derived from AFQMC on cohesion (with the RPA's size correction) run on chalcopyrite CGSe finished: correlation contribution to E_coh = 1.67 eV atom⁻¹